Co3Ge in Fm-3m, no. 225 was studied in r2SCAN, where its imaginary dielectric function ε2 (interband only) at 3 eV equals 17 and its imaginary dielectric function ε2 (interband only) at 5 eV equals 7.6. Within r2SCAN, Mg3IrCu2 in P-3m1 is found to have an imaginary dielectric function ε2 (interband only) at 3 eV of 7.4 and an imaginary dielectric function ε2 (interband only) at 5 eV of 3.7. Within r2SCAN, SnZn2Hf in P4/mmm, no. 123 is found to have an imaginary dielectric function ε2 (interband only) at 3 eV of 20 and an imaginary dielectric function ε2 (interband only) at 5 eV of 11. Within r2SCAN+rVV10, PaHSeI in R3m, no. 160 is found to have an imaginary dielectric function ε2 (interband only) at 0.5 eV of 5.4, an imaginary dielectric function ε2 (interband only) at 0.75 eV of 2.7, an imaginary dielectric function ε2 (interband only) at 1 eV of 2.1, an imaginary dielectric function ε2 (interband only) at 1.25 eV of 1.4, an imaginary dielectric function ε2 (interband only) at 1.5 eV of 0.78 and an imaginary dielectric function ε2 (interband only) at 2 eV of 0.20. Sn2Nb4CN in P-3m1, no. 164 was studied in r2SCAN, where its imaginary dielectric function ε2 (interband only) at 0.5 eV equals 83, its imaginary dielectric function ε2 (interband only) at 0.75 eV equals 41, its imaginary dielectric function ε2 (interband only) at 1 eV equals 35, its imaginary dielectric function ε2 (interband only) at 1.25 eV equals 29, its imaginary dielectric function ε2 (interband only) at 1.5 eV equals 27 and its imaginary dielectric function ε2 (interband only) at 2 eV equals 16. Within r2SCAN, Ni4LaBaSi2 in P-6m2, no. 187 is found to have an imaginary dielectric function ε2 (interband only) at 3 eV of 11 and an imaginary dielectric function ε2 (interband only) at 5 eV of 6.1. Ca2Sr in I4/mmm, no. 139 was studied in r2SCAN, where its imaginary dielectric function ε2 (interband only) at 0.5 eV equals 37, its imaginary dielectric function ε2 (interband only) at 0.75 eV equals 23, its imaginary dielectric function ε2 (interband only) at 1 eV equals 17, its imaginary dielectric function ε2 (interband only) at 1.25 eV equals 15, its imaginary dielectric function ε2 (interband only) at 1.5 eV equals 9.4 and its imaginary dielectric function ε2 (interband only) at 2 eV equals 3.6. Within r2SCAN+rVV10, Ge2AsS2 in C2/m, no. 12 is found to have an imaginary dielectric function ε2 (interband only) at 3 eV of 9.7 and an imaginary dielectric function ε2 (interband only) at 5 eV of 12. Within r2SCAN, Sn4AuPt in P4/mmm, no. 123 is found to have an imaginary dielectric function ε2 (interband only) at 3 eV of 14 and an imaginary dielectric function ε2 (interband only) at 5 eV of 6.9. Pd4Pt4Sn in I4/mmm was studied in r2SCAN, where its imaginary dielectric function ε2 (interband only) at 3 eV equals 11 and its imaginary dielectric function ε2 (interband only) at 5 eV equals 5.0. Within r2SCAN+rVV10, Y8SiTe4Se3 in R-3m, no. 166 is found to have an imaginary dielectric function ε2 (interband only) at 0.5 eV of 51, an imaginary dielectric function ε2 (interband only) at 0.75 eV of 18, an imaginary dielectric function ε2 (interband only) at 1 eV of 6.9, an imaginary dielectric function ε2 (interband only) at 1.25 eV of 8.2, an imaginary dielectric function ε2 (interband only) at 1.5 eV of 13 and an imaginary dielectric function ε2 (interband only) at 2 eV of 6.4. Co3Cr in Pmmn, no. 59 was studied in r2SCAN, where its imaginary dielectric function ε2 (interband only) at 3 eV equals 18 and its imaginary dielectric function ε2 (interband only) at 5 eV equals 6.1. Within r2SCAN, YZn4Ga2 in Cmmm is found to have an imaginary dielectric function ε2 (interband only) at 3 eV of 20 and an imaginary dielectric function ε2 (interband only) at 5 eV of 5.3. In4ZnCa5 in P4/mmm, no. 123 was studied in r2SCAN, where its imaginary dielectric function ε2 (interband only) at 0.5 eV equals 32, its imaginary dielectric function ε2 (interband only) at 0.75 eV equals 12, its imaginary dielectric function ε2 (interband only) at 1 eV equals 12, its imaginary dielectric function ε2 (interband only) at 1.25 eV equals 13, its imaginary dielectric function ε2 (interband only) at 1.5 eV equals 17 and its imaginary dielectric function ε2 (interband only) at 2 eV equals 11. Within r2SCAN+rVV10, BiSnAsS in Pmm2, no. 25 is found to have an imaginary dielectric function ε2 (interband only) at 3 eV of 17 and an imaginary dielectric function ε2 (interband only) at 5 eV of 5.5. Within r2SCAN, Sn2InAg5 in I4/mmm, no. 139 is found to have an imaginary dielectric function ε2 (interband only) at 0.5 eV of 112, an imaginary dielectric function ε2 (interband only) at 0.75 eV of 45, an imaginary dielectric function ε2 (interband only) at 1 eV of 33, an imaginary dielectric function ε2 (interband only) at 1.25 eV of 36, an imaginary dielectric function ε2 (interband only) at 1.5 eV of 25 and an imaginary dielectric function ε2 (interband only) at 2 eV of 15. Ca2GaGe3 in Cm was studied in r2SCAN, where its imaginary dielectric function ε2 (interband only) at 0.5 eV equals 52, its imaginary dielectric function ε2 (interband only) at 0.75 eV equals 36, its imaginary dielectric function ε2 (interband only) at 1 eV equals 25, its imaginary dielectric function ε2 (interband only) at 1.25 eV equals 23, its imaginary dielectric function ε2 (interband only) at 1.5 eV equals 26 and its imaginary dielectric function ε2 (interband only) at 2 eV equals 22. In4AuAg in P4/mmm, no. 123 was studied in r2SCAN, where its imaginary dielectric function ε2 (interband only) at 0.5 eV equals 51, its imaginary dielectric function ε2 (interband only) at 0.75 eV equals 35, its imaginary dielectric function ε2 (interband only) at 1 eV equals 30, its imaginary dielectric function ε2 (interband only) at 1.25 eV equals 23, its imaginary dielectric function ε2 (interband only) at 1.5 eV equals 22 and its imaginary dielectric function ε2 (interband only) at 2 eV equals 35. Within r2SCAN+rVV10, Ag3AsSe4 in I-42m, no. 121 is found to have an imaginary dielectric function ε2 (interband only) at 3 eV of 9.5 and an imaginary dielectric function ε2 (interband only) at 5 eV of 5.4. GdPd2In in Fm-3m was studied in r2SCAN, where its imaginary dielectric function ε2 (interband only) at 3 eV equals 7.9 and its imaginary dielectric function ε2 (interband only) at 5 eV equals 7.6. AuPt2Mg6 in Immm, no. 71 was studied in r2SCAN, where its imaginary dielectric function ε2 (interband only) at 0.5 eV equals 18, its imaginary dielectric function ε2 (interband only) at 0.75 eV equals 16, its imaginary dielectric function ε2 (interband only) at 1 eV equals 17, its imaginary dielectric function ε2 (interband only) at 1.25 eV equals 45, its imaginary dielectric function ε2 (interband only) at 1.5 eV equals 30 and its imaginary dielectric function ε2 (interband only) at 2 eV equals 16. Within r2SCAN, NbHfC2 in R-3m, no. 166 is found to have an imaginary dielectric function ε2 (interband only) at 0.5 eV of 54, an imaginary dielectric function ε2 (interband only) at 0.75 eV of 16, an imaginary dielectric function ε2 (interband only) at 1 eV of 9.7, an imaginary dielectric function ε2 (interband only) at 1.25 eV of 8.1, an imaginary dielectric function ε2 (interband only) at 1.5 eV of 7.0 and an imaginary dielectric function ε2 (interband only) at 2 eV of 5.8. Within r2SCAN, Ga2Ni9V in P4/mmm, no. 123 is found to have an imaginary dielectric function ε2 (interband only) at 0.5 eV of 49, an imaginary dielectric function ε2 (interband only) at 0.75 eV of 65, an imaginary dielectric function ε2 (interband only) at 1 eV of 75, an imaginary dielectric function ε2 (interband only) at 1.25 eV of 72, an imaginary dielectric function ε2 (interband only) at 1.5 eV of 58 and an imaginary dielectric function ε2 (interband only) at 2 eV of 31. Within r2SCAN+rVV10, SnInTe2 in R-3m, no. 166 is found to have an imaginary dielectric function ε2 (interband only) at 0.5 eV of 6.1, an imaginary dielectric function ε2 (interband only) at 0.75 eV of 46, an imaginary dielectric function ε2 (interband only) at 1 eV of 11, an imaginary dielectric function ε2 (interband only) at 1.25 eV of 4.2, an imaginary dielectric function ε2 (interband only) at 1.5 eV of 11 and an imaginary dielectric function ε2 (interband only) at 2 eV of 49. RuV2C in R-3m, no. 166 was studied in r2SCAN, where its imaginary dielectric function ε2 (interband only) at 3 eV equals 19 and its imaginary dielectric function ε2 (interband only) at 5 eV equals 12. Within r2SCAN, ZnMn3 in P4/mmm, no. 123 is found to have an imaginary dielectric function ε2 (interband only) at 0.5 eV of 50, an imaginary dielectric function ε2 (interband only) at 0.75 eV of 40, an imaginary dielectric function ε2 (interband only) at 1 eV of 25, an imaginary dielectric function ε2 (interband only) at 1.25 eV of 17, an imaginary dielectric function ε2 (interband only) at 1.5 eV of 15 and an imaginary dielectric function ε2 (interband only) at 2 eV of 12. Within r2SCAN+rVV10, BaAu4As2 in C2/m is found to have an imaginary dielectric function ε2 (interband only) at 3 eV of 12 and an imaginary dielectric function ε2 (interband only) at 5 eV of 6.9. Within r2SCAN, CuYSi2 in P21/m, no. 11 is found to have an imaginary dielectric function ε2 (interband only) at 3 eV of 16 and an imaginary dielectric function ε2 (interband only) at 5 eV of 8.8. GaInBa2 in Amm2, no. 38 was studied in r2SCAN, where its imaginary dielectric function ε2 (interband only) at 3 eV equals 9.4 and its imaginary dielectric function ε2 (interband only) at 5 eV equals 5.0. Within r2SCAN, Ca3Rh2Zn9 in Immm is found to have an imaginary dielectric function ε2 (interband only) at 0.5 eV of 112, an imaginary dielectric function ε2 (interband only) at 0.75 eV of 66, an imaginary dielectric function ε2 (interband only) at 1 eV of 44, an imaginary dielectric function ε2 (interband only) at 1.25 eV of 26, an imaginary dielectric function ε2 (interband only) at 1.5 eV of 20 and an imaginary dielectric function ε2 (interband only) at 2 eV of 15. Within r2SCAN, Sn3Ni2Ca3 in Cmcm, no. 63 is found to have an imaginary dielectric function ε2 (interband only) at 3 eV of 9.1 and an imaginary dielectric function ε2 (interband only) at 5 eV of 6.5. SnInNi in F-43m, no. 216 was studied in r2SCAN, where its imaginary dielectric function ε2 (interband only) at 3 eV equals 12 and its imaginary dielectric function ε2 (interband only) at 5 eV equals 8.2.